Formula	Symmetry	experiment	Method	Result
monoclinic Tl2RbF8	C2/m	-	r²SCAN shifted to the HSE06 gap	refractive index n (λ → ∞) 1.69; ε_inf 2.84; real part of the complex refractive index at 589 nm 1.73; optical birefringence (λ → ∞) 0.213; optical birefringence at 589 nm 0.267; Abbe value 16
rhombohedral GST-427	-	Ge4Sb2Te7 (phase not stated): refractive index = 2 (film, at 405 nm, 298 K, crystalline phase)	r²SCAN+rVV10 shifted to the HSE06 gap	refractive index n (λ → ∞) 7.04; ε_inf 49.6; real part of the complex refractive index at 589 nm 4.31; optical birefringence (λ → ∞) 0.444; optical birefringence at 589 nm 0.595; photon energy at which the direct absorption coefficient reaches 1 μm⁻¹ 0.59 eV
orthorhombic Cu3PbTeO7	Pnma	-	r²SCAN shifted to the HSE06 gap	refractive index n (λ → ∞) 2.21; ε_inf 4.88; real part of the complex refractive index at 589 nm 2.32; optical birefringence (λ → ∞) 0.073; optical birefringence at 589 nm 0.094; Abbe value 12
rhombohedral SrTlSeCl	R3m	-	r²SCAN+rVV10 shifted to the HSE06 gap	refractive index n (λ → ∞) 2.20; ε_inf 4.84; real part of the complex refractive index at 589 nm 2.33; optical birefringence (λ → ∞) 0.009; optical birefringence at 589 nm 0.017; Abbe value 12
monoclinic Na2NiAsO7C	P2_1/m	-	r²SCAN+U shifted to the HSE06 gap	refractive index n (λ → ∞) 1.99; ε_inf 3.96; optical birefringence (λ → ∞) 0.359; optical birefringence at 589 nm 0.990; photon energy at which the direct absorption coefficient reaches 1 μm⁻¹ 1.77 eV
monoclinic Tm2SmNa3O6	C2/m	-	r²SCAN shifted to the HSE06 gap	refractive index n (λ → ∞) 1.82; ε_inf 3.30; real part of the complex refractive index at 589 nm 1.84; optical birefringence (λ → ∞) 0.094; optical birefringence at 589 nm 0.101; Abbe value 41
C2H4LiNaO5	P-1	-	r²SCAN+rVV10 shifted to the HSE06 gap	refractive index n (λ → ∞) 1.49; ε_inf 2.23; real part of the complex refractive index at 589 nm 1.51; optical birefringence (λ → ∞) 0.186; optical birefringence at 589 nm 0.195; Abbe value 60
tetragonal SnHgRb2Te4	I-42m	-	r²SCAN+rVV10 shifted to the HSE06 gap	refractive index n (λ → ∞) 2.76; ε_inf 7.63; real part of the complex refractive index at 589 nm 3.55; optical birefringence (λ → ∞) 0.374; optical birefringence at 589 nm 0.562; photon energy at which the direct absorption coefficient reaches 1 μm⁻¹ 1.78 eV
orthorhombic FeBrCl2	Imma	-	r²SCAN+U+rVV10 shifted to the HSE06 gap	refractive index n (λ → ∞) 2.13; ε_inf 4.55; real part of the complex refractive index at 589 nm 2.17; optical birefringence (λ → ∞) 0.374; optical birefringence at 589 nm 0.866; photon energy at which the direct absorption coefficient reaches 1 μm⁻¹ 1.76 eV
trigonal Mg2CaS3	P-3m1	-	r²SCAN shifted to the HSE06 gap	refractive index n (λ → ∞) 2.20; ε_inf 4.84; real part of the complex refractive index at 589 nm 2.28; optical birefringence (λ → ∞) 0.007; optical birefringence at 589 nm 0.008; Abbe value 23
rhombohedral Np3NaRb2O12	R-3m	-	r²SCAN shifted to the HSE06 gap	refractive index n (λ → ∞) 2.05; ε_inf 4.22; real part of the complex refractive index at 589 nm 2.18; optical birefringence (λ → ∞) 0.149; optical birefringence at 589 nm 0.265; photon energy at which the direct absorption coefficient reaches 1 μm⁻¹ 3.02 eV
PtSi64	R-3m	-	r²SCAN shifted to the HSE06 gap	refractive index n (λ → ∞) 3.46; ε_inf 12.0; real part of the complex refractive index at 589 nm 3.96; optical birefringence (λ → ∞) 0.085; optical birefringence at 589 nm 0.112; photon energy at which the direct absorption coefficient reaches 1 μm⁻¹ 1.47 eV
BaGeS2	P21/c	-	r²SCAN+rVV10 shifted to the HSE06 gap	refractive index n (λ → ∞) 2.49; ε_inf 6.20; real part of the complex refractive index at 589 nm 2.70; optical birefringence (λ → ∞) 0.099; optical birefringence at 589 nm 0.109; photon energy at which the direct absorption coefficient reaches 1 μm⁻¹ 2.71 eV
RbKNbF6	P-31c	-	r²SCAN shifted to the HSE06 gap	refractive index n (λ → ∞) 1.43; ε_inf 2.05; real part of the complex refractive index at 589 nm 1.44; optical birefringence (λ → ∞) 0.015; optical birefringence at 589 nm 0.016; photon energy at which the direct absorption coefficient reaches 1 μm⁻¹ 6.88 eV
monoclinic V3MnLi4O8	C2/m	-	r²SCAN+U shifted to the HSE06 gap	refractive index n (λ → ∞) 2.12; ε_inf 4.49; real part of the complex refractive index at 589 nm 2.24; optical birefringence (λ → ∞) 0.388; optical birefringence at 589 nm 0.557; photon energy at which the direct absorption coefficient reaches 1 μm⁻¹ 2.78 eV
orthorhombic Bi3EuO4Cl4	Pmm2	-	r²SCAN+rVV10 shifted to the HSE06 gap	refractive index n (λ → ∞) 2.21; ε_inf 4.89; real part of the complex refractive index at 589 nm 2.46; optical birefringence (λ → ∞) 0.148; optical birefringence at 589 nm 0.292; photon energy at which the direct absorption coefficient reaches 1 μm⁻¹ 2.03 eV
monoclinic HfSrBr6	C2/m	-	r²SCAN+rVV10 shifted to the HSE06 gap	refractive index n (λ → ∞) 1.92; ε_inf 3.67; real part of the complex refractive index at 589 nm 1.97; optical birefringence (λ → ∞) 0.032; optical birefringence at 589 nm 0.039; Abbe value 21
tetragonal LaLiOTe	P4/nmm	-	r²SCAN shifted to the HSE06 gap	refractive index n (λ → ∞) 2.39; ε_inf 5.73; real part of the complex refractive index at 589 nm 2.54; optical birefringence (λ → ∞) 0.065; optical birefringence at 589 nm 0.084; Abbe value 13
cubic ScTlFr2F6	Fm-3m	-	r²SCAN shifted to the HSE06 gap	refractive index n (λ → ∞) 1.65; ε_inf 2.72; real part of the complex refractive index at 589 nm 1.67; Abbe value 47; photon energy at which the direct absorption coefficient reaches 1 μm⁻¹ 6.56 eV; calculated optical absorption onset relative to E_g 0.30 eV
orthorhombic Sr6Br7Cl5	Amm2	-	r²SCAN+rVV10 shifted to the HSE06 gap	refractive index n (λ → ∞) 1.66; ε_inf 2.76; real part of the complex refractive index at 589 nm 1.69; optical birefringence (λ → ∞) 0.038; optical birefringence at 589 nm 0.041; Abbe value 40
rhombohedral DySm3O6	R-3	-	r²SCAN shifted to the HSE06 gap	refractive index n (λ → ∞) 1.92; ε_inf 3.70; real part of the complex refractive index at 589 nm 1.95; optical birefringence (λ → ∞) 0.002; optical birefringence at 589 nm 0.003; Abbe value 42
rhombohedral Zn3B7O13Cl (zinc chloroborate)	R3c	-	r²SCAN shifted to the HSE06 gap	refractive index n (λ → ∞) 1.72; ε_inf 2.95; real part of the complex refractive index at 589 nm 1.73; optical birefringence (λ → ∞) 0.027; optical birefringence at 589 nm 0.028; Abbe value 76
tetragonal PbSrTe2	P4/mmm	-	r²SCAN+rVV10 shifted to the HSE06 gap	refractive index n (λ → ∞) 3.46; ε_inf 12.0; real part of the complex refractive index at 589 nm 5.69; optical birefringence (λ → ∞) 0.106; optical birefringence at 589 nm 0.268; photon energy at which the direct absorption coefficient reaches 1 μm⁻¹ 1.68 eV
orthorhombic NbTlK2O4	Fmm2	-	r²SCAN shifted to the HSE06 gap	refractive index n (λ → ∞) 1.84; ε_inf 3.37; real part of the complex refractive index at 589 nm 1.89; optical birefringence (λ → ∞) 0.081; optical birefringence at 589 nm 0.097; Abbe value 22